[r2SCAN] TaMoC2 [P-3m1]: lowest optical phonon at the zone centre (negative if imaginary) = 141.2 cm⁻¹
[optB86b-vdW] (100) ordered TaAs0.5P0.5 surface [Imm2], 10.1 Å thick layer: work function = 4.88 eV
[PET-OMAD-S (machine-learned potential)] PbGe [F-43m]: volume = 31.6 Å³ per atom
[r2SCAN+rVV10] Tc2O5F4 [P-1]: density = 4.25 g/cm³, energy above competing phases = -2 meV/atom, cohesive energy = 4.60 eV/atom
[PBEsol] F-terminated diamond (111) under −2% strain: grafting energy = 1.31 eV per site
[r2SCAN+rVV10] BiSiTe3 [R-3]: volume = 33.6 Å³ per atom
[r2SCAN] PbCdOCl2 [P2_1/c]: volume = 22.9 Å³ per atom
[PET-MAD-S 1.6 (machine-learned potential)] TaWMoC2 [R3m]: lowest optical phonon at the zone centre (negative if imaginary) = 87.47 cm⁻¹
[HSE06@PBE] Ge2Si [I4_1/amd], +2% equibiaxial strain in (001) (remark: doubtful: a single step from semilocal orbitals may not be sound here): computed smallest direct gap = 0.566 eV
[r2SCAN] Rb2Ag3P2 [P3m1]: magnetic moment = 0.00 μB per atom
[PET-OMat-S (machine-learned potential)] Li3Cu [Pm-3m]: lowest optical phonon at the zone centre (negative if imaginary) = 183.8 cm⁻¹
[r2SCAN+U+rVV10] K2MnO4 [C2/m]: formation energy = -1.66 eV per atom; vs expt.: K2MnO4 (orthorhombic, Pnma): formation enthalpy = -1.747 eV/atom
[PBE] LaTiSi [I4/mmm]: density = 5.14 g/cm³, energy above competing phases = 82 meV/atom, cohesive energy = 5.24 eV/atom, states at Fermi level = 1.01 per eV per atom
[r2SCAN+rVV10] Ba2Zn2Sb3 [I4/mmm]: magnetic moment = 0.00 μB per atom
[PBE0] BaTiO3 [Amm2]: computed smallest direct gap = 4.664 eV; vs expt.: BaTiO3 (tetragonal, P4mm): smallest direct gap = 3.13 eV (single crystal, 298 K, from k^2 extrapolation, optical absorption edge)
[PBEsol] ErScCuZn [P4/nmm]: density = 7.59 g/cm³, states at Fermi level = 0.77 per eV per atom
[PET-OMat-S (machine-learned potential)] Sc2NAs [P3m1]: elastic constant C11 = 91.38 GPa, elastic constant C12 = 71.37 GPa, elastic constant C13 = 74.39 GPa, elastic constant C33 = 139.2 GPa, elastic constant C44 = -2.99 GPa
[MACE-MPA-0 (machine-learned potential)] NiRuAl [P3m1]: volume = 12.9 Å³ per atom
[HSE06] half-Heusler LiCdAs [F-43m]: computed band gap = 0.74 eV
[r2SCAN+rVV10] Mg2Zn2TeSe3 [Amm2]: mass of the electrons' large polaron = 0.193 mₑ, Fröhlich coupling α of the electrons = 0.52, binding of the electrons' large polaron = 17.4 meV, Fröhlich coupling α of the holes = 1.01, binding of the holes' large polaron = 33.8 meV, mean energy of the longitudinal polar phonons = 33 meV
[r2SCAN] HgInAlTe4 [I-4]: formation energy = -0.45 eV per atom
[HSE06] cotunnite-type CdF2: formation energy = -2.27 eV per atom; vs expt.: CdF2 (Fm-3m): formation enthalpy = -2.42 eV/atom (298 K, fluorine bomb calorimetry)
[r2SCAN] Ca2MgIr2 [C2/c]: density = 7.47 g/cm³, cohesive energy = 4.42 eV/atom, states at Fermi level = 0.48 per eV per atom
[PBE] Gd2Pb [P63/mmc]: formation energy = -0.47 eV per atom
[r2SCAN+D3(BJ)-ATM] Rh2O3(III)-type In2O3: electron effective mass = 0.18 electron masses; vs expt.: In2O3 (cubic, Ia-3): electron mass = 0.3 m_e
[r2SCAN] SrGa4 [I4/mmm]: formation energy = -0.48 eV per atom
[LDA] α-GeSe [Pnma], 2D slab, 3 monolayers (remark: doubtful): cleavage energy = 0.40 J/m²
[r2SCAN+U] NaGdTi2O6 [Pmn2_1]: density = 5.55 g/cm³
[PET-MAD-S 1.6 (machine-learned potential)] VNb2CN2 [I4/mmm]: shear modulus (Hill average) = 108.1 GPa, Young's modulus (Hill average) = 284.0 GPa, elastic constant C11 = 423.2 GPa, elastic constant C12 = 311.9 GPa, elastic constant C13 = 106.4 GPa, elastic constant C33 = 425.4 GPa
[PBEsol] wurtzite AlN [P6_3mc]: elastic constant C13 = 107.4 GPa, elastic constant C33 = 355.5 GPa, elastic constant C44 = 111.7 GPa, Poisson's ratio (Hill average) = 0.253, Vickers hardness (empirical estimate) = 18.09 GPa, longitudinal speed of sound in a polycrystal = 10.55 km/s; vs expt.: C13 = 99 GPa (wurtzite, 298 K), C33 = 389 GPa, C44 = 118 GPa, Poisson's ratio = 0.238 (ceramic, hot pressed, 1% porosity), Knoop hardness = 1230 kgf/mm², or 12.06 GPa (100 g load), longitudinal speed of sound = 10.73 km/s (ceramic, sample density 3.254 g/cm3)
[r2SCAN] NaGaS2 [Pna2_1]: static dielectric constant = 7.5
[PBE] Ti2FeBe [Fm-3m]: density = 5.15 g/cm³, energy above competing phases = 62 meV/atom, cohesive energy = 5.03 eV/atom, states at Fermi level = 0.53 per eV per atom